Computed values

With r2SCANh, we obtain for Cr$_3$O$_5$ (chromium oxide) (space group C2/c) a total magnetic moment of 0.00 μB per formula unit. With DFT (PBEsol), we obtain for CeC3O6H3 (space group R3m) a magnetic moment of 1.00 μB/formula unit. With r2SCAN+rVV10, we obtain for BaCuScS$_3$ (barium copper scandium sulfide) (space group Cmcm) a net magnetic moment per formula unit of 0.00 μB. With r2SCAN meta-GGA, we obtain for Mo$_4$B (molybdenum boride) (space group P4/nbm) a magnetic moment of 0.00 μB/formula unit. Calculations on the Co-Ag-Cu compound Co$_5$AgCu$_2$ (space group Pm) with DFT (PBE) (remark: another spin order may be lower) yield a magnetic moment of 8.40 μB per formula unit. With r2SCAN meta-GGA, we obtain for Sc$_3$GeAs$_2$ (space group Immm) a total magnetic moment of 0.00 μB per formula unit. With r2SCAN+U+rVV10, we obtain for K$_2$MnI$_4$ (potassium manganese iodide) (space group P2$_1$/m) a total spin moment per formula unit of 0.00 μB. With HSE06 hybrid DFT, we obtain for NaInS2 (space group R-3m) a magnetic moment of 0.00 μB per formula unit. With DFT (PBEsol), we obtain for LaTiBN (space group P4/nmm) (remark: another spin order may be lower) a total magnetic moment per formula unit of 0.99 μB. With r2SCAN meta-GGA, we obtain for RbYP4O12 (space group P21/c) a total magnetic moment of 0.00 μB/formula unit. Calculations on TaSeS (space group R3m) with DFT (PBE) yield a magnetic moment of 0.00 μB/formula unit. Calculations on Sr$_5$Ta$_6$O$_{20}$ (strontium tantalum oxide) (space group P2$_1$) with r2SCAN+rVV10 yield a net moment per formula unit of 0.00 μB. With HSE03, we obtain for ScMnFe$_2$C (scandium manganese iron carbide) (space group P4/mmm) a magnetic moment of 7.43 μB/formula unit. Calculations on Sr2MnO2Cl2 (space group I4/mmm) with PBEsol+SOC (remark: other calculations of this phase find no net moment) yield a magnetic moment of 4.60 μB per formula unit. With DFT (PBEsol), we obtain for the Mn-Re-Fe-Al compound MnReFe$_4$Al$_6$ (space group C2/m) (remark: another spin order may be lower) a total magnetic moment of 5.43 μB per formula unit. Calculations on Ni$_3$PdSi$_4$ (nickel palladium silicide) (space group P2$_1$/m) with r2SCAN meta-GGA yield a magnetic moment of 0.00 μB per formula unit. Calculations on Ta2MoFe (space group P4/mmm) with HSE12s (remark: other calculations of this phase find no net moment) yield a total spin moment of 1.51 μB per formula unit. Calculations on MnCo$_2$P (manganese cobalt phosphide) (space group Fm$\bar{3}$m) with r2SCAN meta-GGA yield a total spin moment of 6.0 μB per formula unit. Calculations on Ba4SI3 (space group P2/c) with DFT (PBEsol) yield a magnetic moment of 0.00 μB/formula unit. Calculations on BiInTeO6 (space group P312) with r2SCAN+rVV10 yield a total spin moment of 0.00 μB per formula unit. With r2SCAN meta-GGA, we obtain for Cs3ZnInSn3 (space group P21/m) a magnetic moment per formula unit of 0.00 μB. With r2SCAN meta-GGA, we obtain for ZnInGeN3 (space group P21) a total magnetic moment of 0.00 μB/formula unit. Calculations on LaRuAl$_4$Si$_2$ (lanthanum ruthenium aluminum silicide) (space group P4/mmm) with r2SCAN meta-GGA yield a net moment of 0.00 μB per formula unit. Calculations on Cr2Fe3Ni4 (space group C2/m) with DFT (PBEsol) (remark: doubtful; another spin order may be lower) yield a total magnetic moment of 4.68 μB/formula unit.